Simulation summary

crystal, space group, case, method, predicted energy of the 5d–4f luminescence of Ce³⁺ [eV]
Ca3Al2Hf2SiO12, I4_1/acd, site: Ca2, "an estimate of Ce³⁺'s light (r2SCAN+U ΔSCF and a learned potential's force constants, scaled to measurement)", 2.70
Li8Ba3Ca3Si4N12, P2, -, "an estimate of Ce³⁺'s light (r2SCAN+U ΔSCF and a learned potential's force constants, scaled to measurement)", 1.81